First-principles data

Task: estimate the r2SCAN+U result for Na-ordered P2-NaCo2O4 [Pmmn].
Answer: magnetic moment 0.00 μB/formula unit

Q: What does r²SCAN give for 9R polytype of barium iridate [R-3m, rhombohedral]?
A: The magnetic moment is 0.00 μB/formula unit.